Computed values

MgRu5Si4 [P4/mmm]
functional: DFT (r2SCAN)
electrons per atom (filled shells, Ru 4d): 7.7
band centre from the Fermi level (filled shells, Ru 4d): -2.70 eV
electrons per atom (filled shells, Si 3p): 2.6
band centre from the Fermi level (filled shells, Si 3p): -4.85 eV

AlK2O4Tl [#82]
functional: DFT (r2SCAN)
electrons per atom (filled shells, Al 3p): 0.7
band centre from the valence band top (filled shells, Al 3p): -2.20 eV
electrons per atom (filled shells, O 2p): 5.1
band centre from the valence band top (filled shells, O 2p): -1.35 eV